Calculated properties

formula; symmetry; theory; result
TaW6Al; #166; EAM (force field); cell volume (hexagonal axes, 24 atoms) 395.4 Å³
SrCa2I6; #149; r2SCAN+rVV10; "cell volume 377.7 Å³; number of atoms in the cell 9"
InAlTe2; #140; HSE06+D3; "cell volume 450.1 Å³; number of formula units Z 4"
CoHg5O6; #156; PBE; cell volume (Z = 1) 205.2 Å³
Rb(O2)F2; #2; r2SCAN+rVV10; cell volume (Z = 1) 85.60 Å³
Sc2InN3; #71; RPBE; cell volume (Z = 2) 148.1 Å³
Cu8Bi; #14; r2SCAN; "cell volume 1020 Å³; number of atoms in the cell 72; volume per atom 14.17 Å³"
Cs2Na2LiBr5; #12; PBEsol; "cell volume 652.6 Å³; number of atoms in the cell 20"
strontium nitride fluoride; #141; r2SCAN; cell volume (Z = 4) 302.9 Å³
TlPb4Sb3O13; #160; r2SCAN; "cell volume (hexagonal axes) 916.7 Å³; number of atoms in the cell 63; volume per atom 14.55 Å³"
La3Zn3Si2Ge; #155; HSE06; "cell volume (hexagonal axes) 618.1 Å³; number of atoms in the cell 27"
TaNb2PO10; #6; PET-OMat-S (machine-learned potential); "cell volume 221.3 Å³; number of formula units Z 1"
BeSiP2; I-42d; PBEsol+D3(BJ)-ATM; "cell volume 257.5 Å³; number of atoms in the cell 16"
SrAgP; #194; r2SCAN; "cell volume 139.9 Å³; number of formula units Z 2"
BaBeNH3; #62; r2SCAN; cell volume (24 atoms) 293.0 Å³
zirconium magnesium molybdate; #33; r2SCAN; "cell volume 1217 Å³; number of atoms in the cell 68"
V5Ge3; #123; r2SCAN; "cell volume 112.9 Å³; number of atoms in the cell 8"
Mg3Au2Ag; P4/mmm; r2SCAN+rVV10; "cell volume 104.5 Å³; number of formula units Z 1"
TaMoInC; #164; MACE-MPA-0 (machine-learned potential); cell volume (8 atoms) 122.1 Å³
hafnium diantimonide; #129; r2SCAN; cell volume (Z = 2) 145.4 Å³
Be5STe4; R3m; r2SCAN; "cell volume (hexagonal axes) 629.1 Å³; number of formula units Z 3"
La2AlO4; P21/c; r2SCAN; "cell volume 411.0 Å³; number of atoms in the cell 28"
Ta; Im-3m; PBEsol; "cell volume 35.33 Å³; number of atoms in the cell 2"
AuAl; I4/mcm; PBEsol; "cell volume 363.5 Å³; number of formula units Z 8; volume per atom 22.72 Å³"
trirutile zinc tantalate; -; HSE06; cell volume (Z = 2) 207.3 Å³
PdCo3SiGe3; Cm; r2SCAN; cell volume (Z = 2) 215.4 Å³
MgY2SiO6; I4/m; MS-PBEl; cell volume (Z = 2) 207.6 Å³
HgZn5S6; #6; Stillinger-Weber (force field); "cell volume 248.2 Å³; number of formula units Z 1"
Li8SnGeO8; #38; MACE-MPA-0 (machine-learned potential); "cell volume 381.2 Å³; number of formula units Z 2"
TaSnSe2; #194; HSE06; "cell volume (8 atoms) 186.3 Å³; volume per atom 23.29 Å³"
Pb2ZrTiN4; #99; PBEsol; "cell volume 120.5 Å³; number of atoms in the cell 8"
Ti4Rh3Au5; #12; LDA; "cell volume 363.2 Å³; number of formula units Z 2"